CoTaS4 (space group Cm, no. 8) / r²SCAN+rVV10 / unit-cell volume: 220.2 Å³ / number of formula units Z: 2